Q: What does DFT (r2SCAN) give for HfVInC in P6_3mc, #186?
A: The sizes of spin moments (with spin-orbit coupling, V) is 0.70 μB.

Q: What does r²SCAN+U give for Mg2CoNpO6 in R3, #146?
A: The sizes of spin moments (with spin-orbit coupling, Co) is 2.58 μB, the sizes of spin moments (with spin-orbit coupling, Np) is 1.07 μB and the net spin moment (with spin-orbit coupling) is 3.94 μB per formula unit.

Q: What does r²SCAN+rVV10 give for Cu2PuS3 in P2_1/m, #11?
A: The sizes of spin moments (with spin-orbit coupling, Pu) is 3.97 μB and the net spin moment (with spin-orbit coupling) is 3.86 μB per formula unit.

Q: What does r²SCAN+rVV10 give for CsAuNpTe3 in Cmcm, #63?
A: The sizes of spin moments (with spin-orbit coupling, Np) is 3.18 μB.

Task: estimate the r²SCAN+rVV10 result for Cr2TaTe6 in C2/m, #12.
Answer: sizes of spin moments (with spin-orbit coupling, Cr) 3.02 μB and net spin moment (with spin-orbit coupling) 5.59 μB per formula unit

Task: estimate the r²SCAN+rVV10 result for CsRbReS4 in P2_1/m, #11.
Answer: sizes of spin moments (with spin-orbit coupling, Re) 0.43 μB and net spin moment (with spin-orbit coupling) 0.97 μB per formula unit

Q: What does r²SCAN+rVV10 give for K2Pa2PuSe6 in C2/m, #12?
A: The sizes of spin moments (with spin-orbit coupling, Pa) is 1.03 μB, the sizes of spin moments (with spin-orbit coupling, Pu) is 4.91 μB and the net spin moment (with spin-orbit coupling) is 7.69 μB per formula unit.

Q: What does r²SCAN+U+rVV10 give for PbMn3Br8 in R-3m, #166?
A: The sizes of spin moments (with spin-orbit coupling, Mn) is 4.58 μB.

Task: estimate the DFT (r2SCAN) result for CrIr in Cmmm, #65.
Answer: sizes of spin moments (with spin-orbit coupling, Cr) 2.22 μB

Q: What does DFT (r2SCAN) give for K6AmO6 in R-3, #148?
A: The sizes of spin moments (with spin-orbit coupling, Am) is 3.07 μB, the sizes of spin moments (with spin-orbit coupling, O) is 0.10 μB and the net spin moment (with spin-orbit coupling) is 2.86 μB per formula unit.

Task: estimate the DFT (r2SCAN) result for AuGeTeO6 in C2/c, #15.
Answer: sizes of spin moments (with spin-orbit coupling, Au) 0.46 μB

Q: What does DFT (r2SCAN) give for NiPd12Bi3 in P4/mmm, #123?
A: The sizes of spin moments (with spin-orbit coupling, Ni) is 1.17 μB.

Q: What does DFT (r2SCAN) give for LaNi4Au in F-43m, #216?
A: The sizes of spin moments (with spin-orbit coupling, Ni) is 0.48 μB and the net spin moment (with spin-orbit coupling) is 1.61 μB per formula unit.

Q: What does DFT (r2SCAN) give for Bi4FeS7 in C2/m, #12?
A: The sizes of spin moments (with spin-orbit coupling, Fe) is 3.38 μB.

Q: What does DFT (r2SCAN) give for ScIr4Sn6 in I-42m, #121?
A: The sizes of spin moments (with spin-orbit coupling, Sc) is 0.27 μB.

Q: What does DFT (r2SCAN) give for K2ThIrO6 in Fm-3m?
A: The sizes of spin moments (with spin-orbit coupling, Ir) is 1.03 μB and the sizes of spin moments (with spin-orbit coupling, O) is 0.14 μB.